DFT results

Q: What does SevenNet-0 (machine-learned potential) give for CsFeS<sub>2</sub> in Immm?
A: The volume of the conventional unit cell is 471.7 Å³ and the number of atoms in the cell is 16.

Q: What does MACE-MPA-0 (machine-learned potential) give for In5AlAs6 in Cm?
A: The volume of the conventional unit cell (24 atoms) is 684.8 Å³ and the volume per atom is 28.54 Å³.

Task: estimate the PET-OMat-S (machine-learned potential) result for Co<sub>5</sub>Ag<sub>6</sub>Ir in P3m1.
Answer: volume of the conventional unit cell (Z = 1) 176.6 Å³ and volume per atom 14.72 Å³

Task: estimate the r2SCAN meta-GGA result for TiZr<sub>2</sub>N in Immm.
Answer: volume of the conventional unit cell 135.5 Å³, number of atoms in the cell 8 and volume per atom 16.94 Å³

Task: estimate the r2SCAN meta-GGA result for Pb<sub>2</sub>HgSSe<sub>2</sub> in Cmc2<sub>1</sub>.
Answer: volume of the conventional unit cell 688.3 Å³ and number of atoms in the cell 24

Task: estimate the TPSS result for LuGaO<sub>3</sub> in P6<sub>3</sub>/mmc (remark: doubtful).
Answer: volume of the conventional unit cell (Z = 2) 119.6 Å³ and volume per atom 11.96 Å³

Task: estimate the GGA-PBEsol result for K<sub>3</sub>SbS<sub>4</sub> (potassium thioantimonate) in I-43m.
Answer: volume of the conventional unit cell (16 atoms) 451.2 Å³ and volume per atom 28.20 Å³

Q: What does r2SCAN meta-GGA give for La2Ni5Si4 in Fmmm?
A: The volume of the conventional unit cell is 698.3 Å³ and the number of atoms in the cell is 44.

Q: What does HSE06 hybrid DFT give for Cu<sub>2</sub>BeSiS<sub>4</sub> in I-42m?
A: The volume of the conventional unit cell is 269.0 Å³ and the number of atoms in the cell is 16.

Task: estimate the SCAN result for RuIr in P4/mmm.
Answer: volume of the conventional unit cell (2 atoms) 26.90 Å³ and volume per atom 13.45 Å³

Task: estimate the PBE+U result for α-silver aluminate.
Answer: volume of the conventional unit cell (hexagonal axes) 137.3 Å³ and number of atoms in the cell 12

Q: What does GGA-PBE give for CrMo<sub>2</sub>O<sub>6</sub> in P4<sub>2</sub>/mnm?
A: The volume of the conventional unit cell is 192.4 Å³, the number of formula units Z is 2 and the volume per atom is 10.69 Å³.

Task: estimate the GGA-PBE result for Zn<sub>4</sub>Te<sub>3</sub>S in P-43m.
Answer: volume of the conventional unit cell 215.7 Å³, number of atoms in the cell 8 and volume per atom 26.96 Å³

Task: estimate the r2SCAN meta-GGA result for CsTmO<sub>2</sub> in R-3m.
Answer: volume of the conventional unit cell (hexagonal axes, Z = 3) 217.7 Å³

Q: What does GGA-PBEsol give for orthorhombic Ba₃SrTiCoO₈ in No. 38?
A: The volume of the conventional unit cell is 393.6 Å³ and the number of atoms in the cell is 28.

Q: What does r²SCAN+rVV10 give for Ru2ZrGe in Fm-3m?
A: The volume of the conventional unit cell is 241.4 Å³ and the number of formula units Z is 4.